{"compound": "GaPt12Ti2Zn", "space_group": "I4/mmm, no. 139", "method": "SevenNet-l3i5 (machine-learned potential)", "unit cell volume [Å³]": 491.3, "number of atoms in the cell": 32}
{"compound": "Al4AsSb3", "space_group": "Cmmm", "method": "DFT (r2SCAN)", "volume of the unit cell [Å³]": 334.4, "number of formula units Z": 2}
{"compound": "GaKSe2", "space_group": "I-42d, no. 122", "method": "DFT-PBEsol", "volume of the conventional unit cell (16 atoms) [Å³]": 452.6}
{"compound": "Cd2MgO3", "space_group": "P-3m1, no. 164", "method": "DFT (r2SCAN)", "conventional cell volume [Å³]": 71.27, "number of formula units Z": 1}
{"compound": "In6Al2O", "space_group": "Fm-3m", "method": "SevenNet-0 (machine-learned potential)", "unit cell volume (Z = 4) [Å³]": 833.4}
{"compound": "HfVH4", "space_group": "R-3m", "method": "PET-OMat-S (machine-learned potential)", "volume of the conventional unit cell (hexagonal axes, 18 atoms) [Å³]": 136.6}
{"compound": "C4Cr2HfTa", "space_group": "P2/m, no. 10", "method": "r2SCAN+rVV10", "remark": "not the ground state", "unit cell volume (8 atoms) [Å³]": 82.89}
{"compound": "AlCa6Ga2Ir6", "space_group": "Immm, no. 71", "method": "DFT-PBEsol", "volume of the unit cell (Z = 2) [Å³]": 598.8}